When InGa3P3Sb (space group P3m1) is calculated with HSE06, the unit cell volume (8 atoms) is 190.0 Å³ and the volume per atom is 23.75 Å³.